Calculated properties

Task: estimate the r²SCAN result for YPdAl11 (space group C2/m, monoclinic).
Answer: mean atomic volume 16.9 Å^3/atom

Task: estimate the r²SCAN+rVV10 result for tetragonal Co2B(211) deposited on cubic TbHg(100).
Answer: separation work 3.98 J/m^2, shortest distance across the interface 2.57 Å and V_CPD 1.59 eV

Task: estimate the r²SCAN + SOC result for hole transport in SrTi(BO3)2 (space group R-3, rhombohedral).
Answer: Seebeck coefficient (1e+18 cm⁻³ doping, 900 K) 850 uV/K, Seebeck coefficient (1e+19 cm⁻³ doping, 900 K) 652 uV/K, Seebeck coefficient (1e+20 cm⁻³ doping, 900 K) 454 uV/K and Seebeck coefficient (1e+21 cm⁻³ doping, 900 K) 256 uV/K

Task: estimate the r²SCAN result for Zr5S8 (space group R-3m).
Answer: formation enthalpy -1.85 eV/atom

Q: What does evGW0@r²SCAN give for Cd4SrO5 (space group I4/m, tetragonal)?
A: The theoretical band gap is 1.24 eV.

Q: What does r²SCAN+rVV10 give for C28H24N6 (space group P-1, triclinic)?
A: The mean Bader atomic volume of carbon is 9.6 Å^3, the mean Bader atomic volume of hydrogen is 6.2 Å^3 and the mean Bader atomic volume of nitrogen is 14.3 Å^3.

Q: What does PBEsol+D3 give for P(Se) in a sheet of Sn3S4Se2 (25% P doping) (remark: doubtful)?
A: The vacuum work function is 6.26 eV.

Task: estimate the optB88-vdW result for tin(IV) sulfide (space group R-3m, rhombohedral).
Answer: theoretical band gap 0.75 eV
Experiment gives SnS2 (P-3m1) a band gap of 2.22 eV (single crystal, n-type, grown by chlorine vapor transport).

Q: What does r²SCAN give for KIrS2 (space group R-3m, rhombohedral)?
A: The energy separation between the two highest valence bands is 0.64 eV.

Task: estimate the HSE06 + SOC result for Bi2Te3-type diindium tritelluride (space group R-3m, rhombohedral).
Answer: intrinsic σ/τ at 300 K 110 ×10¹⁸ per Ω m s, intrinsic σ/τ at 600 K 110 ×10¹⁸ per Ω m s and intrinsic σ/τ at 900 K 120 ×10¹⁸ per Ω m s

Task: estimate the r²SCAN result for Zn5In2S8 (space group I-4m2, tetragonal).
Answer: highest electromechanical coupling k² in the thickness-shear mode 0.5 %, largest effective transverse piezoelectric coefficient of a clamped film 0.14 C/m2 and energy harvesting figure of merit in the optimum orientation 0.22 GPa

Task: estimate the r²SCAN result for the (01-14) surface of MgTa3N4 (space group P-3m1).
Answer: surface formation energy 1.98 J/m^2

Task: estimate the r²SCAN result for KInF3 (space group C2/m, monoclinic).
Answer: mean Bader atomic volume of potassium 20.1 Å^3, mean Bader atomic volume of indium 16.4 Å^3 and mean Bader atomic volume of fluorine 16.3 Å^3

Q: What does r²SCAN+rVV10 shifted to the HSE06 gap give for GeOF2 (space group C2/m, monoclinic)?
A: The real part of the refractive index for E ∥ c at 589 nm is 1.52, the n(589 nm) for E ⊥ bc is 1.54 and the refractive index at 589 nm for light polarized along b is 1.59.

Task: estimate the r²SCAN with HSE06 band edges result for Vac(Sn) in cubic barium tin oxide (space group Pm-3m, cubic).
Answer: (3−/4−) thermodynamic transition level above the valence band edge 1.61 eV and (3−/4−) thermodynamic transition level below the conduction band edge 0.90 eV

Q: What does r²SCAN give for La2NiGa7 (space group P4mm, tetragonal)?
A: The interband part of Im ε(ω) at a photon energy of 0.5 eV is 109, the interband part of Im ε(ω) at a photon energy of 0.75 eV is 67, the interband part of Im ε(ω) at a photon energy of 1 eV is 42, the interband part of Im ε(ω) at a photon energy of 1.25 eV is 34, the interband part of Im ε(ω) at a photon energy of 1.5 eV is 32 and the interband part of Im ε(ω) at a photon energy of 2 eV is 26.

Q: What does HLE17 give for Mg5ZnSe3Te3 (space group P3m1, trigonal) (ε_biax = +1.5% in the (11-20) plane)?
A: The electron effective mass m* is 0.23 mₑ.

Q: What does r²SCAN give for the (100) surface of ZrNF (space group P21/c) (ending in F over Zr)?
A: The vertical relaxation of surface fluorine (negative towards the centre of the slab) is -0.10 Å.

Task: estimate the r²SCAN result for RhAsTe (space group Pca2_1, orthorhombic).
Answer: electron effective mass m* 1.30 mₑ

Q: What does r²SCAN+rVV10 give for CsBaNbO4 (space group P2_1/m, monoclinic)?
A: The electron DOS effective mass is 0.58 mₑ, the effective density of states for electrons at T = 300 K is 1.1e+19 cm⁻³, the energy separation to the next conduction band is 0.43 eV, the hole eff. mass is 17 mₑ, the hole density-of-states effective mass is 15 mₑ and the effective valence band density of states (300 K) is 1.5e+21 cm⁻³.

Task: estimate the r²SCAN+rVV10 result for a-Al26.1Si12.6Ba3.4O38.2N19.7 (remark: a learned potential made the glass; this method failed its lab check; its conductivities tend to be low).
Answer: Allen-Feldman thermal conductivity at 300 K 1.10 W/mK and thermal diffusivity α at 300 K 0.514 mm²/s

Q: What does r²SCAN+U give for Na4MnSbO6 (space group P1)?
A: The electron m* at 26° relative to [1−1−1] is 4.1 mₑ, the electron effective mass at 15° from the a axis is 5.6 mₑ and the electron effective mass me* at 21° from the (001) normal is 12 mₑ.

Q: What does r²SCAN give for Pt3Zn (space group C2/m, monoclinic)?
A: The mean Bader atomic volume of platinum is 16.4 Å^3 and the mean Bader atomic volume of zinc is 10.2 Å^3.

Task: estimate the r²SCAN + SOC result for CdAlAsSe (space group R3m, rhombohedral).
Answer: intrinsic S at T = 900 K (DOS scattering model) -874 uV/K

Task: estimate the r²SCAN+U result for melilite-type K2CoV2O7 (absolute temperature 300 K).
Answer: cutoff frequency for 50% of the phonon heat transport in 100 nm grains 47 cm^-1

Task: estimate the r²SCAN result for Tb2Fe17C (space group C2/m, monoclinic) (remark: 4f moments left out).
Answer: net magnetic moment μ 2.11 μB per atom

Q: What does PBEsol give for LaAuAsH (space group P3m1, trigonal)?
A: The incompressibility is 89 GPa.

Task: estimate the r²SCAN result for Ti2RhGa (space group P4/mmm, tetragonal).
Answer: modulus of elasticity in shear 40.5 GPa, Young's modulus E 112 GPa, Poisson's ratio 0.38, crystallographic density Dx 7.37 g/cc, hydrostatic bulk modulus 153 GPa and elastic anisotropy index Aᵁ 3.8

Task: estimate the r²SCAN+rVV10 shifted to the HSE06 gap result for Sc2CF2 (space group P-3m1, trigonal).
Answer: refractive index in the long-wavelength limit 2.55, electronic dielectric constant 6.50, real refractive index (589 nm) 2.99, birefringence in the long-wavelength limit 0.340, double refraction for 589 nm light 0.734 and lowest photon energy with direct absorption coefficient α_dir ≥ 1 μm⁻¹ 2.38 eV

Task: estimate the r²SCAN result for silver pyrotungstate (space group P-1, triclinic) (absolute temperature 300 K).
Answer: cutoff frequency for 50% of the phonon heat transport in 100 nm grains 45 cm^-1 and cutoff frequency for 90% of the phonon heat transport in 100 nm grains 549 cm^-1

Task: estimate the r²SCAN result for BaInSn (space group P6_3/mmc, hexagonal).
Answer: number of electrons in occupied 5p states per Ba atom 6.0, Ba 5p-band center vs. EF (occupied states) -14.19 eV, number of electrons in occupied 5s states per In atom 1.3, In 5s-band center vs. EF (occupied states) -5.84 eV, number of electrons in occupied 5p states per In atom 2.3 and In 5p-band center vs. EF (occupied states) -2.83 eV

Task: estimate the HSE06 + SOC result for hole transport in copper(I) tetrathiophosphate (space group I-42m, tetragonal).
Answer: Seebeck coefficient (1e+18 cm⁻³ doping, 900 K) 808 uV/K, Seebeck coefficient (1e+19 cm⁻³ doping, 900 K) 609 uV/K, Seebeck coefficient (1e+20 cm⁻³ doping, 900 K) 412 uV/K and Seebeck coefficient (1e+21 cm⁻³ doping, 900 K) 221 uV/K